Simulation summary

- monoclinic BaAg(SeO3)2 (C2/c, No. 15): r2SCAN unit cell volume 628.4 Å³, number of formula units Z 4, volume per atom 15.71 Å³
- monoclinic Ca2GaTe4 (P2_1/m, No. 11): r2SCAN unit cell volume 438.5 Å³, number of atoms in the cell 14
- orthorhombic Mg2IrCuN2 (Pmmm, No. 47): r2SCAN unit cell volume 80.51 Å³, number of atoms in the cell 6, volume per atom 13.42 Å³
- tetragonal PtBe2 (P4/nmm, No. 129): r2SCAN unit cell volume (Z = 2) 62.64 Å³
- rhombohedral Li8HfO6 (R-3, No. 148): r2SCAN unit cell volume (hexagonal axes, 45 atoms) 393.8 Å³
- orthorhombic ScCr6Ge6 (Amm2, No. 38): r2SCAN unit cell volume (Z = 2) 395.5 Å³
- orthorhombic Mg2PbSnSe4 (Pmm2, No. 25): r2SCAN unit cell volume (Z = 1) 198.3 Å³
- trigonal VTa3Nb2C3 (P3m1, No. 156): PET-OMat-S (machine-learned potential) unit cell volume 122.3 Å³, number of formula units Z 1, volume per atom 13.59 Å³
- triclinic C16H17NO5 (P-1, No. 2): r2SCAN+rVV10 unit cell volume (78 atoms) 678.6 Å³, volume per atom 8.700 Å³
- orthorhombic Sn2Si (Imma, No. 74): MACE-MPA-0 (machine-learned potential) unit cell volume (12 atoms) 352.2 Å³
- tetragonal KMoF4 (P4/mmm, No. 123): r2SCAN+U unit cell volume (Z = 1) 111.6 Å³
- V2Si2O7 (Fd-3m): HSE06 unit cell volume 752.4 Å³, number of formula units Z 8, volume per atom 8.550 Å³
- TlYbBr3 (Pm-3m): HSE06 (remark: doubtful: two programs disagree under PBEsol) unit cell volume 178.2 Å³, number of formula units Z 1
- monoclinic indium oxide (C2/m, No. 12): r2SCAN unit cell volume (Z = 6) 367.3 Å³
- cubic TaCu3 (Fm-3m, No. 225): r2SCAN unit cell volume 208.2 Å³, number of formula units Z 4, volume per atom 13.01 Å³
- cubic LiHoS2 (Fd-3m, No. 227): r2SCAN+rVV10 unit cell volume 1278 Å³, number of atoms in the cell 64, volume per atom 19.97 Å³